First-principles data

Ga₃AlAg₄S₈ (#5) / DFT (PBEsol) / cell volume V 667.4 Å³ / number of formula units Z 2
Ir₂CoMn₆ (#12) / DFT (r2SCAN) / unit cell volume (18 atoms) 242.6 Å³
GaHg₂CuS₄ (#121) / r2SCAN+rVV10 / unit cell volume (Z = 2) 347.7 Å³
GaInN₂ (#115) / DFT (PBE) / cell volume V 54.99 Å³ / number of formula units Z 1
TiHfSi₂O₈ (#47) / DFT (r2SCAN) / volume of the conventional unit cell (12 atoms) 116.7 Å³ / volume per atom 9.725 Å³
Si₂CN₄ (#41) / DFT (PBE) / unit cell volume (28 atoms) 379.1 Å³
LiNbO3-type PbNiO₃ / PET-OMat-S (machine-learned potential) (remark: doubtful: it relaxed to a cell whose proportions differ from the given one's by over 8%) / volume of the unit cell (hexagonal axes, Z = 6) 370.2 Å³
LiBSiO₄ (#82) / optPBE-vdW / conventional cell volume (14 atoms) 135.0 Å³